First-principles data

tetragonal Zr₂AuCu [P4/mmm] by DFT (r2SCAN) → volume of the unit cell (4 atoms) 74.31 Å³
tetragonal CaCu₉Sn₄ [I4/mcm] by DFT (r2SCAN) → volume of the unit cell 907.8 Å³, number of atoms in the cell 56
cubic CuIn₅S₈ [F4̄3m] by r2SCAN+rVV10 → volume of the unit cell 1220 Å³, number of atoms in the cell 56
Sc2ZnO4 [R3m] by r2SCAN+D3(BJ) → volume of the unit cell (hexagonal axes) 254.3 Å³, number of formula units Z 3, volume per atom 12.11 Å³
calcite CaCO₃ [R3̄c] by optB88-vdW → volume of the unit cell (hexagonal axes, Z = 6) 373.1 Å³
cubic NbOsGe [F4̄3m] by DFT (r2SCAN) → volume of the unit cell (12 atoms) 216.4 Å³, volume per atom 18.03 Å³
Pt7Te6 [R-3m] by r2SCAN+D4 → volume of the unit cell (hexagonal axes, 39 atoms) 879.1 Å³
trigonal SrMgZn₂In₂ [P3̄m1] by MS1 → volume of the unit cell 142.3 Å³, number of formula units Z 1
Ca2GaTaO6 [I4/m] by SevenNet-l3i5+D3(BJ) (machine-learned potential) → volume of the unit cell (Z = 2) 233.9 Å³
orthorhombic PbSnO₃ [Pnma] by DFT (r2SCAN) → volume of the unit cell 295.4 Å³, number of formula units Z 4
BaMg3Cd12Te16 [I-43m] by HSEsol → volume of the unit cell 2234 Å³, number of atoms in the cell 64, volume per atom 34.90 Å³
chalcopyrite BeSiAs2 [I-42d] by rev-vdW-DF2 → volume of the unit cell 305.0 Å³, number of formula units Z 4
PbGe3O8 [Cmmm] by DFT (r2SCAN) → volume of the unit cell (24 atoms) 250.5 Å³
tetragonal LaIr₂GaSi [I4mm] by PET-OMat-S (machine-learned potential) → volume of the unit cell (10 atoms) 184.8 Å³, volume per atom 18.48 Å³
orthorhombic Cs₂ZnGe₃Se₈ [P2₁2₁2₁] by vdW-DF2 → volume of the unit cell 1905 Å³, number of atoms in the cell 56, volume per atom 34.01 Å³
SrPdF6 [R-3] by N12 → volume of the unit cell (hexagonal axes) 397.0 Å³, number of formula units Z 3